Computed values

Within DFT (LDA), Ag2SbS3 [No. 44] is found to have a formation energy from the elements of -0.15 eV per atom.
Within DFT (r2SCAN), Zr2IrGe2 [No. 12] is found to have a Zr 4d electron count per atom (filled states) of 3.0, a centroid of the occupied Zr 4d PDOS (E_F = 0) of -2.37 eV, an Ir 5d electron count per atom (filled states) of 8.0, a centroid of the occupied Ir 5d PDOS (E_F = 0) of -3.36 eV, a Ge 4s electron count per atom (filled states) of 1.3 and a centroid of the occupied Ge 4s PDOS (E_F = 0) of -9.46 eV.
A native vanadium interstitial in Mg2VN3 [No. 36] was studied in DD-RSH-CAM (remark: further charges may be stable), where its (+4/+3) level relative to the valence band maximum equals 0.91 eV, its (+4/+3) level's depth below the conduction band minimum equals 2.84 eV, its (+3/+2) level relative to the valence band maximum equals 1.33 eV, its (+3/+2) level's depth below the conduction band minimum equals 2.42 eV, its (+2/+1) level relative to the valence band maximum equals 2.63 eV and its (+2/+1) level's depth below the conduction band minimum equals 1.11 eV.
Within DFT (r2SCAN), a (101)-oriented surface of Zr2Ir [No. 140] is found to have a surface energy of 1.87 J/m2.
Within r2SCAN+rVV10, Hg2In2ThI6 [No. 12] is found to have a formation energy from the elements of -0.73 eV per atom.
Within DFT (r2SCAN), TaIrRhAl [I-4m2] is found to have an average volume per atom of 14.8 A^3/atom.
Within r2SCAN with spin–orbit coupling, PbSn3Te4 [No. 221] (remark: The undoped crystal's own electrons and holes change the coefficient by 10 μV/K or more up to 10¹⁹ per cm³ at 300 K, up to 10¹⁹ at 600 K and up to 10²⁰ at 900 K, and the second set's often at heavier doping and lower temperature too. Those values hang on the overlap, and on giving electrons and holes the same relaxation time. r2SCAN can close a real gap. HSE06 gives these bands no gap) is found to have an undoped Seebeck coefficient α at 600 K (scattering rate ∝ DOS) of 27 μV K⁻¹ and an undoped Seebeck coefficient α at 900 K (scattering rate ∝ DOS) of 27 μV K⁻¹.
Within r2SCAN with HSE06 band edges, F on the O site (FO) in Ag6W3O8(TeO3)4 [No. 15] (8f position, fractional coordinates 0.08, 0.12, 0.95, with the compound's decomposition products as reservoirs) is found to have a formation energy E_f of the defect with charge +1 for a Fermi level at the top of the valence band of -0.99 eV, a formation energy E_f of the defect with charge 0 for a Fermi level at the top of the valence band of 1.84 eV and a formation energy E_f of the defect with charge -1 for a Fermi level at the top of the valence band of 4.14 eV.
Within r2SCAN with spin–orbit coupling, InGa7Sb8 [F-43m] (remark: The undoped crystal's own electrons and holes change the coefficient by 10 μV/K or more up to 10¹⁸ per cm³ at 300 K, up to 10¹⁹ at 600 K and up to 10¹⁹ at 900 K, and the second set's often at heavier doping and lower temperature too. Those values, of which some even have their sign reversed, hang on the gap, and on giving electrons and holes the same relaxation time. r2SCAN usually makes a gap too narrow. HSE06 gives these bands a gap of 0.42 eV) is found to have an intrinsic thermopower at 300 K of -94 μV K⁻¹, an intrinsic thermopower at 600 K of -82 μV K⁻¹ and an intrinsic thermopower at 900 K of -110 μV K⁻¹.
Within r2SCAN+rVV10 shifted to the HSE06 gap, C6H7NO2 [No. 2] is found to have a refractive index at 589 nm nearly normal to the ac plane of 1.54, a refractive index n at 14° from [100] (λ = 589 nm) of 1.84 and a refractive index n for 589 nm light polarised at 9° to the c axis of 1.85.
Within r2SCAN+rVV10 with HSE06 band edges, InGaN2 (100) (Pmc21) [wurtzite (11-20)]/SiB3 (110) (Imma) is found to have a VBM of InGaN2 relative to SiB3 of -0.45 eV and a CBM of InGaN2 relative to SiB3 of -1.05 eV.
Within DFT (r2SCAN), Sn3Pb2SeTe4 [No. 12] is found to have a formation energy from the elements of -0.38 eV per atom.
Within r2SCAN+rVV10, a (21-34)-oriented surface of InSnTe2 [No. 166] is found to have an electron work function of 4.42 eV.
Zr2Ta2SiGe [No. 74] (+2% equibiaxial strain in (001), other strain components zero) was studied in PET-OMAD-S (machine-learned potential), where its lowest zone-centre optic mode frequency (negative when imaginary) equals 51.04 cm-1.
Within DFT (r2SCAN), CdSb2O6 [No. 162] is found to have an incompressibility of 129 GPa.
Ca2ZnBi2 [No. 36] was studied in r2SCAN with spin–orbit coupling (remark: The undoped crystal's own electrons and holes change the coefficient by 10 μV/K or more up to 10¹⁹ per cm³ at 300 K, up to 10²⁰ at 600 K and up to 10²⁰ at 900 K, and the second set's often at heavier doping and lower temperature too. Those values, of which some even have their sign reversed, hang on the overlap, and on giving electrons and holes the same relaxation time. r2SCAN can close a real gap. HSE06 gives these bands no gap), where its a-axis electrical conductivity per relaxation time σ/τ of the undoped material at 300 K equals 9.1 ×10¹⁸ per Ω m s, its a-axis electrical conductivity per relaxation time σ/τ of the undoped material at 600 K equals 12 ×10¹⁸ per Ω m s, its a-axis electrical conductivity per relaxation time σ/τ of the undoped material at 900 K equals 15 ×10¹⁸ per Ω m s, its ratio of b-axis electrical conductivity to relaxation time at 300 K without doping equals 3.5 ×10¹⁸ per Ω m s, its ratio of b-axis electrical conductivity to relaxation time at 600 K without doping equals 4.4 ×10¹⁸ per Ω m s and its ratio of b-axis electrical conductivity to relaxation time at 900 K without doping equals 5.7 ×10¹⁸ per Ω m s.
The Zn vacancy (VZn) in Ag2ZnIn2S5 [No. 8] (under the most favorable growth conditions for the defect) was studied in r2SCAN with HSE06 band edges (remark: further charges may be stable), where its defect formation energy with E_F halfway between the VBM and CBM equals 0.86 eV.
Within DFT (r2SCAN), the 99Ru nuclear gamma resonance (NGR) spectrum of Ta2RuPd [No. 123] is found to have an isomer shift at Ru nuclei with respect to a metallic Ru absorber of 0.09 mm/s, an e²qQ for Ru of 0.40 mm/s, an EFG V_zz (Ru) of 5.14 ×10²¹ V/m² and a Ru-site field-gradient asymmetry parameter of 0.00.
HfRh2Pt8 [No. 12] was studied in DFT (r2SCAN), where its ρλ product along the least favorable axis equals 14.6 ×10⁻¹⁶ Ω m² and its current spin polarization equals -3 %.
Within hybrid DFT (HSE06), BaGe7P12 [No. 148] is found to have a computed lowest direct bandgap of 0.57 eV.
Be2Ag4SiGeTe8 [Amm2] was studied in DFT-PBEsol, where its computed E_gap equals 0.00 eV.
the CuS (0001) (P63/mmc)/AuSn4 (001) (Ccce) interface was studied in r2SCAN+rVV10, where its work of separation W_sep equals 0.920 J/m2, its d_min (film–substrate) equals 2.62 angstrom and its contact potential equals 1.43 eV.
Within DFT (r2SCAN), PuPt [No. 63] is found to have a Drude plasma frequency of 3.42 eV, an rms band velocity at the Fermi level of 3.45 ×10⁵ m/s, a ρ·λ of 17.1 ×10⁻¹⁶ Ω m², a smallest principal plasma frequency of 2.52 eV, a maximum plasma frequency of 4.09 eV and a ρλ product along the best axis of 13.4 ×10⁻¹⁶ Ω m².
S vacancy (V_S) diffusion in 1T-zirconium disulfide [No. 164] (ion charge: -2, path: the easiest) was studied in r2SCAN+rVV10 on a learned potential's paths, where its migration energy barrier equals 1.57 eV.